DFT results

cubic La2RuAg (space group Fm-3m) was studied in DFT (r2SCAN), where its nearest-neighbour bond length d(La–Ag) equals 3.18 Å and its nearest-neighbour bond length d(La–Ru) equals 3.18 Å.

Hf0.38Zr0.36Ta0.26Ox glass was studied in DFT (r2SCAN) (remark: a learned potential made the glass), where its ε(0) equals 21.614.

CaAuLi (space group Imm2) was studied in DFT (r2SCAN), where its lowest zone-center optical phonon frequency (negative if imaginary) equals 52.71 cm^-1.

orthorhombic ordered CaMgSe0.5S1.5 (space group Amm2) was studied in DFT (LDA) (remark: doubtful: the cell and its end members may not have kept one structure), where its formation energy referenced to the Cmcm phases of CaMgS2 and CaMgSe2 equals 6.824 meV/atom.

Within DFT (r2SCAN), CuZnS2 (space group P-4m2) is found to have a reflectivity (450 nm) of 6 %, a reflectivity (550 nm) of 8 %, a reflectivity (633 nm) of 21 % and a reflectivity (650 nm) of 30 %.

Within DFT (r2SCAN), Tl2Cu2SeS3 (space group C2) is found to have an imaginary part of the interband dielectric function at 3 eV of 4.0 and an imaginary part of the interband dielectric function at 5 eV of 6.8.

Within r²SCAN+rVV10, Ga0.65Zn0.35Ox glass (remark: a learned potential made the glass) is found to have a mass density (ρ) of 5.271 g cm⁻³, an E-modulus of 101.008 GPa, an average cation coordination number of 4.322, an avg. bond length of 1.909 Å and an E_form of -1.868 eV per atom.

Within PBEsol+DMFT, cubic RbPbRhF6 (space group F-43m) (under 4 GPa pressure) is found to have a max. long-lived d moment (PM state) of 0.000 μB and a max. d-shell μ_inst of 0.820 μB.

Conduction-band electrons in orthorhombic ordered BiTe0.5S2.5 (space group Cmcm) was studied in r²SCAN + SOC (remark: The undoped crystal's own electrons and holes change the coefficient by 10 μV/K or more up to 10¹⁹ per cm³ at 600 K and up to 10¹⁹ at 900 K, and the second set's often at heavier doping and lower temperature too. Those values hang on the gap, and on giving electrons and holes the same relaxation time. r2SCAN usually makes a gap too narrow. HSE06 gives these bands a gap of 0.59 eV), where its thermopower at 900 K for a doping level of 1e+18 cm⁻³ equals -196 μV/K, its thermopower at 900 K for a doping level of 1e+19 cm⁻³ equals -225 μV/K, its thermopower at 900 K for a doping level of 1e+20 cm⁻³ equals -179 μV/K and its thermopower at 900 K for a doping level of 1e+21 cm⁻³ equals -31 μV/K.

A substitutional N impurity at the O site in monoclinic Bi2Si2O7 (space group C2/m) (crystallographic position 8j, x/a = 0.25, y/b = 0.15, z/c = 0.25) was studied in r²SCAN with HSE06 band edges (remark: further charges may be stable), where its (−/0) acceptor level above the valence band equals 0.99 eV and its (−/0) acceptor level below the conduction band equals 2.49 eV.

tetragonal Y4MgS5 (space group I4/m) was studied in DFT (r2SCAN), where its CIE L* equals 82, its a* value equals -3, its CIE 1976 b* coordinate equals 34 and its colour coordinate C* (CIELAB) equals 34.

Within PBEsol+DMFT, orthorhombic ordered SrMn2Si1.5Ge0.5 (space group Amm2) is found to have a max. long-lived d moment (PM state) of 2.085 μB and a max. d-shell μ_inst of 2.701 μB.

monoclinic K2GaScO4 (space group P2/m) was studied in r²SCAN+D3(BJ) (remark: without LO-TO splitting), where its highest optical phonon frequency at Γ equals 576 cm^-1.

Within DFT (r2SCAN), rhombohedral Sr2Mg5Zn12 (space group R-3m) is found to have a maximum ρλ over the transport axes of 24.6 ×10⁻¹⁶ Ω m².

Within DFT (LDA), the tetragonal LaRuGe(100) surface (space group P4/nmm) (4.3 Å slab) (remark: doubtful: it includes the strain energy of another functional's geometry) is found to have a surface energy per unit area of 1.35 J/m^2.

orthorhombic Y6MgCu2 (space group Immm) was studied in DFT (r2SCAN), where its net magnetic moment μ equals 0.07 μ_B/atom.

Within DFT (r2SCAN), RbB3O5 (space group C2/c) is found to have a hole eff. mass (c direction) of 1.8 m0, an effective mass of holes normal to the (100) plane of 9.2 m0 and a hole effective mass along b of 24 m0.

tetragonal CaCoIn5 (space group P4/mmm) was studied in DFT (r2SCAN) (remark: metallic, and in good metals electrons carry most of the heat), where its K/G equals 1.66, its speed of sound (longitudinal) equals 3.82 km/s, its transverse elastic wave velocity vt equals 2.21 km/s, its average sound velocity equals 2.45 km/s, its Debye temperature equals 258 K and its minimum phonon thermal conductivity equals 0.57 W/m-K.

Within DFT (r2SCAN), orthorhombic MoIr2 (space group Pnma) is found to have a DOS at EF of 0.39 per eV per atom.

cubic Y3Os3Ga8 (space group Pm-3m) was studied in DFT (r2SCAN), where its ΔEf equals -0.49 eV per atom.

InPS2Se2 (space group C2) was studied in DFT (r2SCAN), where its lowest zone-center optical phonon frequency (negative if imaginary) equals 52.88 cm^-1, its one-third of the trace of the high-frequency dielectric tensor equals 5.684 and its isotropically averaged refractive index n(λ → ∞) equals 2.384.

monoclinic Ca4HoO(BO3)3 (space group Cm) (temperature: 300 K) was studied in DFT (r2SCAN), where its lattice thermal conductivity along the a axis equals 1.5 W/m-K.

Within r²SCAN+rVV10, a neutral vacancy on the Te sublattice in trigonal GeSb4Te7 (2c site (0, 0, 0.22), under Te-rich conditions) is found to have an unrelaxed formation energy E_f of 1.77 eV and a total moment difference (final − initial) of 0.0 μB.

triclinic C10H14CdN4O4 (space group P-1) was studied in r²SCAN+rVV10 (remark: without LO-TO splitting), where its highest optical phonon frequency at Γ equals 3269 cm^-1.